RhAg2Cu2Al5 [Cm, no. 8] | DFT (PBEsol) | cell volume (20 atoms): 303.7 Å³
Na2MgSiO4 [Pna2_1, no. 33] | r2SCAN meta-GGA | cell volume: 404.5 Å³ | number of atoms in the cell: 32 | volume per atom: 12.64 Å³
CaIrSi [P4/nmm] | DFT (PBEsol) | cell volume (Z = 2): 115.6 Å³
Rb2KIrCl6 [I4/m, no. 87] | DFT (PBEsol) | cell volume: 566.3 Å³ | number of atoms in the cell: 20
AlIn3Te4 [I422, no. 97] | MS0 | cell volume: 490.8 Å³ | number of formula units Z: 2
Mg3SiGe2N6 [P31c, no. 159] | PET-OMat-S (machine-learned potential) | cell volume: 285.8 Å³ | number of formula units Z: 2
anatase-type SnO2 [I41/amd] | revPBE+D3(BJ) | cell volume (12 atoms): 170.9 Å³
Zr3TiSe8 [R-3m] | rev-vdW-DF2 | cell volume (hexagonal axes): 919.3 Å³ | number of formula units Z: 3